DFT results

DFT (PBEsol) predicts that C6Co3LuSc2 in C2, No. 5 has a unit-cell volume of 252.0 Å³ and a number of formula units Z of 2.

hybrid DFT (HSE06) gives Pb4S2Se3Sn in Cm, No. 8 a unit-cell volume of 556.2 Å³, a number of atoms in the cell of 20 and a volume per atom of 27.81 Å³.

LAK predicts that CGeSi2 in P-4m2, No. 115 has a unit-cell volume of 62.24 Å³ and a number of atoms in the cell of 4.

PET-OMat-S (machine-learned potential) gives Cd5HgSTe5 in Cm, No. 8 a unit-cell volume of 829.8 Å³ and a number of atoms in the cell of 24.

r²SCAN+rVV10 predicts that Cl3CrCs in C2/c, No. 15 has a unit-cell volume (20 atoms) of 542.8 Å³ and a volume per atom of 27.14 Å³.

DFT (PBEsol) predicts that AsAu2PSr2 in P-6m2, No. 187 has a unit-cell volume (6 atoms) of 139.6 Å³.

DFT (r2SCAN) predicts that CaPdSi in P21/c, No. 14 has a unit-cell volume (Z = 4) of 235.1 Å³.

SevenNet-l3i5+D3(BJ) (machine-learned potential) gives ZnTe in F-43m a unit-cell volume (8 atoms) of 226.6 Å³.

DFT (PBEsol) gives Mo2N3Ta in P-3m1, No. 164 a unit-cell volume (6 atoms) of 60.82 Å³.

r²SCAN+rVV10 predicts that Au2Cl8Re in P-1, No. 2 has a unit-cell volume of 265.9 Å³, a number of atoms in the cell of 11 and a volume per atom of 24.17 Å³.

r²SCANh gives Al8CdIn8O32Zn7 in Fmm2, No. 42 a unit-cell volume (224 atoms) of 2580 Å³.

DFT (PBEsol) predicts that BiFeLa3 in R3m, No. 160 has a unit-cell volume (hexagonal axes) of 420.2 Å³ and a number of formula units Z of 3.